DFT results

r2SCAN meta-GGA gives a HfZrO4(2 1 1) slab [I4_1md, No. 109] (O-terminated, with Hf, O, O and Hf beneath and, on the other side, O-terminated, with Zr, O, O and Zr beneath) a surface energy γ̄ (mean of top and bottom surfaces) of 1.64 J/m², an E_CBM − ESS (lowest unoccupied surface state) of 0.21 eV and a mean tensile surface stress τ (in-plane average) of -0.4 N/m.
r2SCAN meta-GGA gives Fe7Co [R-3m, No. 166] a volume per atom of 11.6 Å³ per atom.